DFT results

[DFT-r2SCAN] rock-salt MgS (Fm-3m): unit-cell volume = 140.9 Å³, number of atoms in the cell = 8
[PET-OMAD-S (machine-learned potential)] H₃La (Fm3̄m): unit-cell volume (Z = 4) = 167.0 Å³
[PW91] AgScSe₂ (P4/mmm): unit-cell volume (4 atoms) = 85.88 Å³
[DFT-r2SCAN] ClO₂Rb (Cmcm): unit-cell volume (16 atoms) = 320.5 Å³
[DFT-PBE] NaNbO₂ (P6₃/mmc): unit-cell volume = 89.44 Å³, number of atoms in the cell = 8, volume per atom = 11.18 Å³
[DFT (LDA)] HfGeSi2O8 (P3m1): unit-cell volume = 247.6 Å³, number of atoms in the cell = 12
[PET-MAD-S 1.6 (machine-learned potential)] Ag₇AuHf₂ (Amm2): unit-cell volume (20 atoms) = 360.0 Å³, volume per atom = 18.00 Å³
[r2SCAN+rVV10] Cs₂Pb₅Pd (I4/mcm): unit-cell volume (Z = 4) = 1294 Å³
[DFT-r2SCAN] Hf3O5(TeO3) (P-3): unit-cell volume = 324.7 Å³, number of atoms in the cell = 24, volume per atom = 13.53 Å³
[PBE+U] BiMn₃Na₂O₈ (R3̄m): unit-cell volume (hexagonal axes, 42 atoms) = 545.6 Å³
[r2SCAN+rVV10] CIY (C2/m): unit-cell volume (12 atoms) = 295.4 Å³
[r2SCAN+rVV10] InGa5TeSe5 (Cm): unit-cell volume = 634.9 Å³, number of atoms in the cell = 24